L12 Cu₃Pd [Pm3̄m, No. 221] / optB88-vdW / E_f -0.12 eV per atom
Al₃Ga₅TeSe₇ [P3m1, No. 156] / SCAN (remark: doubtful: it includes the strain energy of another functional's geometry) / E_f -0.66 eV per atom
CoMgSi₂O₆ [C2/c, No. 15] / r²SCAN+U / hole effective mass along c 5.2 m_0 / hole effective mass along the b axis 43 m_0
B5P2As2Sb [R3m] / GFN1-xTB (tight binding) / bulk elastic modulus 151 GPa
NaSc₄F₁₂ (sodium scandium fluoride) [I4/mmm, No. 139] / r²SCAN / Sc 3d electron count per atom (filled states) 1.1 / mean energy of the filled scandium 3d states measured from the Fermi level -7.93 eV / F 2p electron count per atom (filled states) 5.6 / mean energy of the filled fluorine 2p states measured from the Fermi level -8.79 eV
Pr₂BiO₂ (praseodymium bismuth oxide) [I4/mmm, No. 139], (101) slab, a half-occupied layer of Bi termination above O / r²SCAN / work function 3.79 eV
AgScTe2 [P-3m1], holes / HSE06+SOC / maximum PF/τ at 300 K 7.3 ×10¹⁰ W/(m K² s) / maximum PF/τ at 600 K 24 ×10¹⁰ W/(m K² s) / maximum PF/τ at 900 K 47 ×10¹⁰ W/(m K² s)
Pb3Ge5Se2Te6 [Cm], -1% uniaxial strain along [100] / LAK / calculated bandgap 0.69 eV
Al4SiC4 [Pnma] / diffusion Monte Carlo on cohesion (with LDA's fixed nodes, against r²SCAN) / ΔE_coh (DMC − DFT) -0.03 eV per atom
TaTe₄I [P1̄, No. 2], H interstitial (Hᵢ), under the most favorable growth conditions for the defect / r²SCAN+rVV10 with HSE06 band edges (remark: further charges may be stable) / defect formation energy at mid-gap 1.13 eV
Ca₅Zn₂Sb (calcium zinc antimonide) [I4/mcm, No. 140] / r²SCAN / rigidity modulus 15.3 GPa / Young's modulus 39.7 GPa / lateral contraction ratio ν 0.30 / calculated density 3.20 g cm⁻³ / bulk modulus (K) 32.8 GPa / elastic anisotropy (universal index) 2.5
Be₂Rb₂Si₂O₇ [Pnn2, No. 34] / r²SCAN / largest component of the Pockels tensor 0.94 pm/V / largest product of the cubed refractive index and the Pockels coefficient 3.53 pm/V / largest electro-optic n³r normalised to the permittivity along the field 0.63 pm/V
RbPdP (rubidium palladium phosphide) [C2/m, No. 12] / HSE / calculated bandgap 0.00 eV
Sc₂InAlC (scandium indium aluminum carbide) [P4/mmm, No. 123] / r²SCAN / intraband plasma frequency 2.32 eV / √⟨v_F²⟩ 5.40 ×10⁵ m/s / ρλ 52.3 ×10⁻¹⁶ Ω m² / smallest intraband plasma frequency 2.31 eV / maximum plasma energy ħω_p 2.32 eV / ρλ product along the best axis 49.4 ×10⁻¹⁶ Ω m²
NiPt₂ intermetallic [Pnma, No. 62] / HSE / calculated bandgap 0.00 eV
MgB₂GeO₆ [R3̄, No. 148], (112̄0) in-plane biaxial strain of +4.5%, no out-of-plane cell relaxation / HSE / calculated bandgap 5.91 eV
SrZnF₄ (strontium zinc fluoride) [I4₁/a, No. 88] / r²SCAN / net spin moment 0.00 μ_B/atom
B20 CrGe [P2₁3, No. 198], pressurized to 3 GPa / HSE (remark: doubtful) / atomic volume 13.6 Å³ per atom
Sr₃SnTe₄ (strontium tin telluride) [Pmm2, No. 25] / GGA-PBEsol / conduction-band effective mass 0.34 m_0
TiVRh intermetallic [Cmmm, No. 65] / r²SCAN / single-crystal elastic constant C11 292 GPa / single-crystal elastic constant C12 128 GPa / single-crystal elastic constant C13 143 GPa / single-crystal elastic constant C22 278 GPa / single-crystal elastic constant C23 106 GPa / single-crystal elastic constant C33 231 GPa
CuNaCs₃SiAs₃ [P6̄, No. 174] / r²SCAN+rVV10 / E_f -0.47 eV per atom
Ba5MgGa2 [I4/mcm] / r²SCAN / Ba 5p electron count per atom (filled states) 6.0 / mean energy of the filled barium 5p states measured from the Fermi level -14.41 eV / Ga 4s electron count per atom (filled states) 1.5 / mean energy of the filled gallium 4s states measured from the Fermi level -5.55 eV / Ga 4p electron count per atom (filled states) 3.1 / mean energy of the filled gallium 4p states measured from the Fermi level -1.08 eV
SrLaRu₂O₆ (strontium lanthanum ruthenium oxide) [Pmn2₁, No. 31] / r²SCAN / resistivity–mean free path product along the worst axis 59.7 ×10⁻¹⁶ Ω m² / degree of spin polarization of the current -100 %
La₂CCl [R3̄m, No. 166] / GGA-PBEsol / ρph(300 K) in the ab plane 26.03 micro-ohm cm / c-axis ρe-ph at 300 K 109.0 micro-ohm cm / λep 0.378 / electronic MFP λe (T = 300 K) 6.176 nm